ordered Sr0.5Ca0.5F2 (space group No. 123), -1% biaxial strain parallel to (001) by DFT-PBEsol => average electron effective mass 0.55 m0
barium tetrathiophosphate (space group No. 164) by r²SCAN+rVV10 => average electron effective mass 0.50 m0
SiO2 (space group Ama2) by mBJ => average electron effective mass 0.66 m0; vs observed: SiO2 (amorphous): electron mass = 0.5 m_e (film, tunnelling effective mass, thermally grown thin oxide, Fowler-Nordheim tunnelling)
GaBP2 (space group No. 115) by DFT (LDA) (remark: doubtful: the gap is so narrow that the bands may be inverted) => average electron effective mass 0.24 m0
C8Br8O2Te2 (space group No. 2) by DFT-PBEsol => average electron effective mass 8.81 m0
Al2GeTe4 (space group No. 82) by r²SCAN+rVV10 => average electron effective mass 0.68 m0
samarium mononitride (space group No. 225) by DFT (r2SCAN) => average electron effective mass 0.14 m0
Ca2GeO4 (space group Ama2), on the lattice of Sr2GeO4 by DFT (r2SCAN) => average electron effective mass 0.41 m0
Sr6P2NBr3 (space group No. 12) by r²SCAN+rVV10 => average electron effective mass 0.54 m0
In2Al5P3As4 (space group No. 160), 2 GPa by EV93 => average electron effective mass 0.38 m0
FeAl(BO3)2 (space group No. 148) by r²SCAN+U => average electron effective mass 30.00 m0
LiCd2InS4 (space group No. 8) by DFT (r2SCAN) => average electron effective mass 0.24 m0
ordered PbS0.4Se0.2Te0.4 (space group No. 107) by LAK => average electron effective mass 1.01 m0
Li3Cr2NpS6 (space group No. 12) by DFT (r2SCAN) => average electron effective mass 2.00 m0
CsYGeI6 (space group No. 149) by r²SCAN+rVV10 => average electron effective mass 4.40 m0
Li2MnS2 (space group No. 72) by DFT (r2SCAN) => average electron effective mass 2.20 m0
TlNO2 (space group P3121), +1.2% biaxial strain in the (0001) plane by DFT (r2SCAN) => average electron effective mass 1.13 m0
ordered Al2Sn0.5Si0.5S (space group No. 82) by DFT-PBEsol => average electron effective mass 0.33 m0
CsTl2AlF6 (space group No. 166) by DFT (r2SCAN) => average electron effective mass 0.62 m0
BaSe2S (space group No. 113) by HISS => average electron effective mass 0.47 m0
C13H10F2N2O3 (space group No. 2) by r²SCAN+rVV10 => average electron effective mass 5.40 m0
In2Al2STe3 (space group P3m1), +2% biaxial strain in the (0001) plane, other dimensions held by r²SCAN+D3(BJ) => average electron effective mass 0.19 m0
K3ScCr2Se6 (space group No. 12) by DFT (r2SCAN) => average electron effective mass 1.90 m0
CsDyGeBr6 (space group No. 149) by r²SCAN+rVV10 => average electron effective mass 1.80 m0
RbPbPrBr6 (space group P-31c) by r²SCAN+rVV10 => average electron effective mass 16.00 m0
Sr4PbS5 (space group No. 87) by DFT-PBEsol (remark: doubtful) => average electron effective mass 0.44 m0
LaAgTe2 (space group No. 19) by DFT (r2SCAN) => average electron effective mass 0.75 m0
NaCdF3 (space group No. 221) by DFT (r2SCAN) => average electron effective mass 0.49 m0
La2InN3 (space group C2/c) by DFT (r2SCAN) => average electron effective mass 0.90 m0
AcMo(BO3)2 (space group No. 148) by r²SCAN+U => average electron effective mass 1.50 m0
CSe2 (space group Pbcn) by r²SCAN+D3(BJ) (remark: doubtful) => average electron effective mass 1.11 m0
C17H16BrNO3S (space group P-1) by r²SCAN+rVV10 => average electron effective mass 28.00 m0